Simulation summary

Crystal	Symmetry	Theory	Remark	Density of states N(E) averaged over approximately E_F ± 0.2 eV [states/eV per atom]	Near-E_F spin polarization [%]	Largest atomic spin magnetic moment [μ_B]
Mn4RhPt	F-43m, No. 216	LDA	not the ground state	1.744	33.55	0.746